Simulation summary

| Compound | Space group | Functional | Effective longitudinal optical phonon frequency [meV] |
|---|---|---|---|
| AgTeS | P1 | r²SCAN+rVV10 and r²SCAN | 18 |
| AgCuCdSiTe4 | I-4 | r²SCAN+rVV10 and r²SCAN | 19 |